{"compound": "trigonal Bi3CaMg5", "space_group": "P-3m1", "method": "DFT-r2SCAN", "volume of the unit cell (72 atoms) [Å³]": 2048}
{"compound": "OsTlO3", "space_group": "R-3", "method": "SevenNet-l3i5 (machine-learned potential)", "volume of the unit cell (hexagonal axes, 30 atoms) [Å³]": 545.7}
{"compound": "antifluorite Na2Se", "method": "r²SCAN0", "volume of the unit cell [Å³]": 310.2, "number of atoms in the cell": 12, "volume per atom [Å³]": 25.85}
{"compound": "monoclinic Au2Sn2Sr3", "space_group": "C2/m", "method": "DFT-r2SCAN", "volume of the unit cell (14 atoms) [Å³]": 431.9}